At the r2SCAN+rVV10 with HSE06 band edges level, V(I) in monoclinic C10H14Cu2I2N4Se2 (P21/c, monoclinic) (in equilibrium with the host's decomposition products) shows a defect formation energy at mid-gap of 1.81 eV. At the r2SCAN with HSE06 band edges level, Sc(Ga) in rhombohedral IGZO (R3m, rhombohedral) (in the growth limit that most favours this defect) shows a defect formation energy at mid-gap of 0.42 eV. According to r2SCAN+rVV10 with HSE06 band edges, N(Se) in rhombohedral MgZnTeSe (R3m, rhombohedral) (in the growth limit that most favours this defect) has a defect formation energy at mid-gap of 0.80 eV. At the r2SCAN with HSE06 band edges level, As vacancy in CaAs2O6 (P-31m) (in the growth that favours it most) shows a defect formation energy at mid-gap of 8.11 eV.